HSE06 gives AlCs2S4Sc (C2/c, no. 15) a unit cell volume of 1973 Å³, a number of atoms in the cell of 64 and a volume per atom of 30.83 Å³.
PBEsol gives AlAsGa4P4 (I-4m2, no. 119) a unit cell volume of 413.4 Å³ and a number of formula units Z of 2.